Computed values

the cesium potassium titanium fluoride Cs2KTiF6 [Immm] was studied in r²SCAN+U, where its electron mass (along a) equals 14 m_e and its electron mass (along b) equals 17 m_e.

Within DFT-r2SCAN, the bismuth zinc fluoride BiZnF5 [P21/c] is found to have an electron mass (along b) of 0.65 m_e, an electron mass (at 4° from [10−1]) of 0.82 m_e and an electron mass (at 23° from [101]) of 0.88 m_e.

Within r²SCAN+rVV10, the radium aluminum sulfide RaAl2S4 [Cccm] is found to have an electron mass (along a) of 0.47 m_e, an electron mass (along b) of 0.60 m_e and an electron mass (along c) of 1.6 m_e.

Within r²SCAN+rVV10, C22H26Br2N2O2 [P-1] is found to have an electron mass (at 18° from the normal to the ac plane) of 2.6 m_e and an electron mass (at 12° from [10−1]) of 6.1 m_e.

C10H17Cl3CuN4O [P-1] was studied in r²SCAN+rVV10, where its electron mass (along c) equals 20 m_e.

Within r²SCAN+U+rVV10, TlBa2MnCl8 [P-1] is found to have an electron mass (at 20° from [01−1]) of 16 m_e, an electron mass (at 15° from a) of 23 m_e and an electron mass (at 14° from [011]) of 31 m_e.

Cl2 F4 Tc1 Tl2 [C2/m] was studied in DFT-r2SCAN, where its electron mass (at 9° from [10−1]) equals 12 m_e and its electron mass (along b) equals 17 m_e.

Within r²SCAN+rVV10, Br4 Cs2 I2 Sn1 [I4/mmm] is found to have an electron mass (in the ab plane) of 0.38 m_e and an electron mass (along c) of 0.26 m_e.

Tl5UTe5 [P-1] was studied in r²SCAN+rVV10, where its electron mass (at 3° from a) equals 1.4 m_e, its electron mass (at 22° from the normal to the ac plane) equals 3.0 m_e and its electron mass (normal to the ab plane) equals 31 m_e.

Within DFT-r2SCAN, Ca2 Cl3 Ge1 La1 S4 [Cmc21] is found to have an electron mass (along c) of 0.48 m_e, an electron mass (along a) of 1.2 m_e and an electron mass (along b) of 1.3 m_e.

Ge1 O4 Rb2 Tl2 [P21/m] was studied in r²SCAN+rVV10, where its electron mass (at 2° from a) equals 0.50 m_e, its electron mass (along b) equals 0.72 m_e and its electron mass (at 2° from the normal to the ab plane) equals 9.0 m_e.

LaCu2O4 [I41/a] was studied in DFT-r2SCAN, where its electron mass (in the ab plane) equals 1.8 m_e and its electron mass (along c) equals 1.0 m_e.

Cu2C2N3H2Br2 [C2/c] was studied in DFT-r2SCAN, where its electron mass (at 20° from the normal to the ab plane) equals 8.7 m_e, its electron mass (along b) equals 23 m_e and its electron mass (along [10−1]) equals 26 m_e.

Within r²SCAN+rVV10, the potassium silver titanium sulfide K2Ag2TiS4 [P42/mcm] is found to have an electron mass (in the ab plane) of 1.5 m_e and an electron mass (along c) of 1.1 m_e.

Within r²SCAN+rVV10, C14H20N6O8S2Zn [P-1] is found to have an electron mass (at 7° from c) of 3.3 m_e, an electron mass (at 12° from the normal to the ac plane) of 14 m_e and an electron mass (at 11° from a) of 31 m_e.

Ca2Si5N8 [Cc] was studied in DFT-r2SCAN, where its electron mass (at 24° from a) equals 0.53 m_e, its electron mass (along b) equals 0.62 m_e and its electron mass (at 24° from the normal to the ab plane) equals 0.65 m_e.